- N2OTaY (Pmc21): r2SCAN meta-GGA (remark: doubtful) effective mass of electrons 1.04 m_e
- BiPu2Te6Tl3 (C2/m): r²SCAN+rVV10 effective mass of electrons 11.00 m_e
- CuO8RbSe2 (C2/m): r2SCAN meta-GGA effective mass of electrons 3.70 m_e
- HLuO2 (P21/m): r2SCAN meta-GGA effective mass of electrons 0.44 m_e